Computed values

We ran PBEsol on C replacing N (next to 4 Ti and 2 Zr) in ordered Zr0.25Ti0.75N (space group I4/mmm) (1 out of 16) and found that its substitution energy is 1.85 eV. We ran r2SCAN on Bi replacing Se (site 1 of 3) in Pt5S5Se3Te2 (space group P3m1) (1 out of 9) (remark: doubtful: it includes the strain energy of another functional's geometry) and found that its substitution energy is 0.75 eV.